DFT results

Rb2BrCl5 in P21/m, gap: G0W0
functional: the Bethe-Salpeter equation (on r2SCAN's bands)
BSE binding energy of the lowest singlet exciton: 2.390 eV
energy separation from S$_1$ to the first bright excitonic state: 1498 meV
offset above S$_1$ of the lowest singlet exciton that is not optically dark: 1498 meV
total oscillator strength of the first bright excitonic transition: 0.73 per nm³
oscillator strength of the first bright exciton along its strongest polarization direction: 2.2 per nm³
energy of the lowest singlet exciton relative to the lowest triplet: 662.3 meV

rhombohedral magnesium metastannate (MgSnO$_3$) in R3c
functional: the Bethe-Salpeter equation (on r2SCAN's bands)
BSE binding energy of the lowest singlet exciton: 0.327 eV
oscillator strength of the first bright exciton along its strongest polarization direction: 0.8 per nm³
total oscillator strength of the first bright excitonic transition: 0.51 per nm³
offset above S$_1$ of the lowest singlet exciton that is not optically dark: 0.000 meV
energy separation from S$_1$ to the first bright excitonic state: 0.000 meV

orthorhombic GeSO$_4$ in Pnma
functional: the Bethe-Salpeter equation (on r2SCAN's bands)
BSE binding energy of the lowest singlet exciton: 1.036 eV
energy separation from S$_1$ to the first bright excitonic state: 120 meV
offset above S$_1$ of the lowest singlet exciton that is not optically dark: 120 meV
total oscillator strength of the first bright excitonic transition: 2.85 per nm³
oscillator strength of the first bright exciton along its strongest polarization direction: 8.6 per nm³
energy of the lowest singlet exciton relative to the lowest triplet: 1491.6 meV

monoclinic In$_2$P$_2$O$_7$ in P2$_1$/c
functional: the Bethe-Salpeter equation (on r2SCAN's bands)
BSE binding energy of the lowest singlet exciton: 0.802 eV
energy of the lowest singlet exciton relative to the lowest triplet: 1298.8 meV
oscillator strength of the first bright exciton along its strongest polarization direction: 6.8 per nm³
total oscillator strength of the first bright excitonic transition: 2.28 per nm³
offset above S$_1$ of the lowest singlet exciton that is not optically dark: 39 meV
energy separation from S$_1$ to the first bright excitonic state: 39 meV